Calculated properties

MACE-MPA-0 (machine-learned potential) predicts that AlB2 (P6/mmm) has a unit cell volume of 25.19 Å³, a number of atoms in the cell of 3 and a volume per atom of 8.397 Å³.
MACE-MPA-0+D3(BJ) (machine-learned potential) gives InGaAl2O6 (R3) a unit cell volume (hexagonal axes) of 296.0 Å³, a number of formula units Z of 3 and a volume per atom of 9.867 Å³.
r²SCAN predicts that In2SnSe (I-42d) has a unit cell volume (Z = 4) of 530.0 Å³ and a volume per atom of 33.12 Å³.
GGA-PBEsol gives Lu<sub>2</sub>Te<sub>3</sub> (R-3) a unit-cell volume (hexagonal axes, 30 atoms) of 969.6 Å³ and a volume per atom of 32.32 Å³.